DFT results

r2SCAN+rVV10 gives MgPSe2S (space group #12) an elastic constant (C46) of -0.9 GPa.
r2SCAN predicts that Sr2YAlS5 (space group #36) has an elastic constant (C44) of 24.0 GPa, an elastic constant (C55) of 38.6 GPa and an elastic constant (C66) of 33.6 GPa.
r2SCAN+U and HSE06 predicts that Zr11VO24 (space group #25) has an elastic constant (C44) of 22.6 GPa, an elastic constant (C55) of 14.9 GPa and an elastic constant (C66) of 151 GPa.
r2SCAN predicts that AgAuSe4 (space group P2/c) has an elastic constant (C44) of 14.1 GPa, an elastic constant (C55) of 26.4 GPa, an elastic constant (C66) of 21.4 GPa, an elastic constant (C15) of -2.6 GPa, an elastic constant (C25) of -5.2 GPa and an elastic constant (C35) of 3.6 GPa.
r2SCAN predicts that Mn2FeGaN (space group #12) has an elastic constant (C46) of 9.6 GPa.
r2SCAN+U predicts that ZnMn2O4 (space group #8) has an elastic constant (C11) of 263 GPa, an elastic constant (C12) of 138 GPa, an elastic constant (C13) of 111 GPa, an elastic constant (C22) of 258 GPa, an elastic constant (C23) of 121 GPa and an elastic constant (C33) of 280 GPa.
r2SCAN gives Ti8TaNb6 (space group #148) an elastic constant (C15) of 4.1 GPa.
r2SCAN predicts that TaFeSi (space group #62) has an elastic constant (C44) of 142 GPa, an elastic constant (C55) of 112 GPa and an elastic constant (C66) of 169 GPa.
r2SCAN+U gives KMo5O13 (space group P21) an elastic constant (C11) of 193 GPa, an elastic constant (C12) of 67.8 GPa, an elastic constant (C13) of 117 GPa, an elastic constant (C22) of 183 GPa, an elastic constant (C23) of 61.0 GPa and an elastic constant (C33) of 217 GPa.
r2SCAN predicts that Ag(O2)F (space group #20) has an elastic constant (C44) of 4.6 GPa, an elastic constant (C55) of 15.0 GPa and an elastic constant (C66) of 1.6 GPa.
r2SCAN gives ZnScGaO4 (space group #74) an elastic constant (C44) of 97.5 GPa, an elastic constant (C55) of 98.3 GPa and an elastic constant (C66) of 53.7 GPa.
r2SCAN predicts that AgGa4Al3 (space group #12) has an elastic constant (C44) of 21.7 GPa, an elastic constant (C55) of 7.0 GPa, an elastic constant (C66) of 28.8 GPa, an elastic constant (C15) of -11.3 GPa, an elastic constant (C25) of -18.4 GPa and an elastic constant (C35) of -7.7 GPa.
r2SCAN+rVV10 predicts that SnSbAs (space group #44) has an elastic constant (C11) of 131 GPa, an elastic constant (C12) of 65.4 GPa, an elastic constant (C13) of 15.1 GPa, an elastic constant (C22) of 127 GPa, an elastic constant (C23) of 15.2 GPa and an elastic constant (C33) of 84.9 GPa.
r2SCAN+rVV10 predicts that W3MoSe4S4 (space group P3m1) has an elastic constant (C11) of 225 GPa, an elastic constant (C12) of 50.7 GPa, an elastic constant (C13) of 10.7 GPa, an elastic constant (C33) of 49.3 GPa, an elastic constant (C44) of 16.0 GPa and an elastic constant (C14) of 0.0 GPa.
r2SCAN gives BaPt(SO4)2 (space group C2/m) an elastic constant (C11) of 21.9 GPa, an elastic constant (C12) of 19.3 GPa, an elastic constant (C13) of 18.6 GPa, an elastic constant (C22) of 156 GPa, an elastic constant (C23) of 43.1 GPa and an elastic constant (C33) of 49.4 GPa.
r2SCAN+rVV10 gives C14H24F4N4Ti (space group #2) an elastic constant (C24) of 4.7 GPa, an elastic constant (C25) of 2.3 GPa, an elastic constant (C26) of -1.8 GPa, an elastic constant (C34) of 0.9 GPa, an elastic constant (C35) of -1.0 GPa and an elastic constant (C36) of 2.9 GPa.
r2SCAN+rVV10 gives C12H24N2O2 (space group #14) an elastic constant (C11) of 34.5 GPa, an elastic constant (C12) of 4.7 GPa, an elastic constant (C13) of 19.1 GPa, an elastic constant (C22) of 17.0 GPa, an elastic constant (C23) of 10.3 GPa and an elastic constant (C33) of 28.3 GPa.
r2SCAN gives Sc3ZrN3 (space group #217) an elastic constant (C11) of 293 GPa, an elastic constant (C12) of 101 GPa and an elastic constant (C44) of 129 GPa.
r2SCAN+rVV10 and r2SCAN predicts that NaSrP (space group P-62m) has an elastic constant (C11) of 79.5 GPa, an elastic constant (C12) of 20.5 GPa, an elastic constant (C13) of 21.9 GPa, an elastic constant (C33) of 95.1 GPa and an elastic constant (C44) of 35.2 GPa.
r2SCAN predicts that TiMnCo2Ir2Ga2 (space group P-4m2) has an elastic constant (C11) of 346 GPa, an elastic constant (C12) of 94.7 GPa, an elastic constant (C13) of 176 GPa, an elastic constant (C33) of 268 GPa, an elastic constant (C44) of 132 GPa and an elastic constant (C66) of 51.4 GPa.
r2SCAN predicts that Lu2ZnO4 (space group #227) has an elastic constant (C11) of 227 GPa, an elastic constant (C12) of 102 GPa and an elastic constant (C44) of 78.4 GPa.
r2SCAN predicts that Sc8Ge3Te4S (space group #166) has an elastic constant (C11) of 139 GPa, an elastic constant (C12) of 38.0 GPa, an elastic constant (C13) of 48.3 GPa, an elastic constant (C33) of 128 GPa, an elastic constant (C44) of 58.3 GPa and an elastic constant (C14) of -14.6 GPa.
r2SCAN+rVV10 gives C18H20MnN4O8 (space group #2) an elastic constant (C45) of 6.5 GPa, an elastic constant (C46) of 0.6 GPa and an elastic constant (C56) of -3.5 GPa.
r2SCAN+rVV10 gives Ba2HfS4 (space group #11) an elastic constant (C46) of -6.4 GPa.
r2SCAN predicts that cubic Laves phase DyAl2 has an elastic constant (C11) of 192 GPa, an elastic constant (C12) of 35.2 GPa and an elastic constant (C44) of 60.6 GPa.
r2SCAN gives Nb2Mo3 (space group #123) an elastic constant (C11) of 415 GPa, an elastic constant (C12) of 146 GPa, an elastic constant (C13) of 144 GPa, an elastic constant (C33) of 411 GPa, an elastic constant (C44) of 64.2 GPa and an elastic constant (C66) of 70.1 GPa.
r2SCAN gives alpha-KHoW2O8 an elastic constant (C46) of -18.0 GPa.
r2SCAN gives Mn3NiPd4 (space group #69) an elastic constant (C44) of 96.0 GPa, an elastic constant (C55) of 50.0 GPa and an elastic constant (C66) of 98.2 GPa.
r2SCAN gives BaSr3Ca8 (space group #8) an elastic constant (C44) of 3.2 GPa, an elastic constant (C55) of 11.9 GPa, an elastic constant (C66) of 12.2 GPa, an elastic constant (C15) of -4.2 GPa, an elastic constant (C25) of 2.0 GPa and an elastic constant (C35) of 2.8 GPa.
r2SCAN+rVV10 gives Sr2B2S5 (space group #1) an elastic constant (C45) of -3.4 GPa, an elastic constant (C46) of -4.4 GPa and an elastic constant (C56) of 0.0 GPa.
r2SCAN predicts that Y2Pt5B (space group #8) has an elastic constant (C46) of -9.4 GPa.
r2SCAN predicts that Ti3Mn (space group P4/mmm) has an elastic constant (C11) of 273 GPa, an elastic constant (C12) of 71.3 GPa, an elastic constant (C13) of 88.5 GPa, an elastic constant (C33) of 167 GPa, an elastic constant (C44) of 36.6 GPa and an elastic constant (C66) of 32.6 GPa.